DFT results

Ti4PdCu (No. 123) by r2SCAN meta-GGA => calculated electronic band gap 0.0 eV
LaAu2GaSi (100) surface (No. 129), 6.5 Å thick layer by BLYP => calculated electronic band gap 0.0 eV
Cu2HgSiTe3S (Cm) by HSE06+D3 => calculated electronic band gap 0.9 eV
Y2AlB2 (No. 65) by r2SCAN meta-GGA => calculated electronic band gap 0.0 eV
C10H14Cl2CoN2O2 (No. 2) by HSE06 hybrid DFT => calculated electronic band gap 4.3 eV
NaYbP2S6 (No. 2) by HSE06 hybrid DFT => calculated electronic band gap 1.4 eV
Ag3HfF7 (No. 160) by r²SCANh => calculated electronic band gap 2.8 eV
SrBi2B4O10 (No. 2) by HSE06 hybrid DFT => calculated electronic band gap 5.0 eV